Calculated properties

compound	symmetry	theory	result
tetragonal CaTiO2S	P4/mmm, no. 123	DFT-PBEsol	volume of the conventional unit cell (5 atoms) 72.50 Å³; volume per atom 14.50 Å³
cubic intermetallic Ti3Os	Fm-3m, no. 225	DFT-r2SCAN	cell volume V 251.5 Å³; number of atoms in the cell 16
epsilon-VPO5	Cc, no. 9	DFT-PBEsol	conventional cell volume 327.9 Å³; number of formula units Z 4
monoclinic TiVTe4 (titanium vanadium telluride)	P2/m, no. 10	PBE+D3(BJ)	cell volume (Z = 1) 146.4 Å³
Mg6Ir	Cmcm	DFT-PBEsol	unit cell volume (Z = 4) 562.8 Å³
hexagonal TaP (tantalum phosphide)	P6_3/mmc, no. 194	DFT-PBEsol	unit cell volume (4 atoms) 61.74 Å³
K2CeSnSe4	P2/m	r2SCAN+rVV10	volume of the unit cell (8 atoms) 239.3 Å³
tetragonal intermetallic Ti4CrFe3	P4/mmm, no. 123	DFT-PBEsol	volume of the unit cell 101.7 Å³; number of atoms in the cell 8
tetragonal intermetallic Zr2NiAl8	P4/mmm, no. 123	DFT-r2SCAN	volume of the unit cell 180.8 Å³; number of atoms in the cell 11
Ca3Ni3Al	Cmcm	DFT-r2SCAN	cell volume V (Z = 4) 562.0 Å³; volume per atom 20.07 Å³
Ti4IrAg	P4/mmm	optB88-vdW	unit cell volume (Z = 1) 98.26 Å³
rhombohedral intermetallic Ta7W	R-3m, no. 166	EAM (force field)	unit cell volume (hexagonal axes, Z = 3) 424.6 Å³
Na3Tm2BiSe6	C2/m	r2SCAN+rVV10	unit-cell volume (Z = 2) 601.2 Å³; volume per atom 25.05 Å³
tetragonal Zn3Sb2 (zinc antimonide)	P4_2/nmc, no. 137	DFT (LDA)	unit cell volume 938.8 Å³; number of formula units Z 8
orthorhombic Hf4CN3	Cmmm, no. 65	DFT (LDA)	conventional cell volume (16 atoms) 181.8 Å³; volume per atom 11.37 Å³
15R-ZnS	-	DFT-PBE	cell volume (hexagonal axes) 607.3 Å³; number of formula units Z 15; volume per atom 20.24 Å³
tetragonal intermetallic MnCoPt6	P4mm, no. 99	DFT-PBEsol	cell volume 114.4 Å³; number of atoms in the cell 8
trigonal MgZn2S2Se	P3m1, no. 156	DFT-r2SCAN	unit cell volume (Z = 1) 129.6 Å³; volume per atom 21.60 Å³
YAsTe	Pnma	r2SCAN+D4	unit-cell volume (12 atoms) 301.9 Å³
Pb3Hg2Zn3S8	P3m1	DFT-r2SCAN	volume of the conventional unit cell (Z = 1) 419.2 Å³
K3RbGe2As4	Cm	DFT-HSE06	cell volume V (20 atoms) 639.2 Å³
tetragonal CdGa2PbAs4 (cadmium gallium lead arsenide)	I-42m, no. 121	r2SCAN-L	unit cell volume (16 atoms) 423.4 Å³
K2TaSbO6	Fm-3m	DFT-r2SCAN	volume of the unit cell (Z = 4) 502.0 Å³
CsLa2CuS4	Cmcm	r2SCAN+rVV10	conventional cell volume (Z = 4) 860.5 Å³
tetragonal CuAl3P2Se2	P-4m2, no. 115	MACE-MPA-0 (machine-learned potential)	unit cell volume (Z = 1) 172.1 Å³
orthorhombic Sc5Ga3N8 (scandium gallium nitride)	Immm, no. 71	PET-OMAD-S (machine-learned potential)	volume of the unit cell 339.2 Å³; number of formula units Z 2; volume per atom 10.60 Å³
MoAu4	C2/m	DFT-PBEsol	cell volume V (10 atoms) 166.6 Å³; volume per atom 16.66 Å³
orthorhombic intermetallic TaAgAl	Imma, no. 74	DFT-r2SCAN	cell volume V 195.1 Å³; number of atoms in the cell 12
orthorhombic VMoN (vanadium molybdenum nitride)	Imma, no. 74	DFT (LDA)	cell volume 129.8 Å³; number of formula units Z 4; volume per atom 10.82 Å³
tetragonal AgPbOBr	P4/nmm, no. 129	r2SCAN+rVV10	cell volume 211.4 Å³; number of atoms in the cell 8; volume per atom 26.42 Å³
HfNb2CN2	I4mm	optPBE-vdW	conventional cell volume (12 atoms) 137.4 Å³; volume per atom 11.45 Å³
orthorhombic intermetallic RhNiAl2	Cmmm, no. 65	DFT-r2SCAN	conventional cell volume 100.9 Å³; number of formula units Z 2; volume per atom 12.61 Å³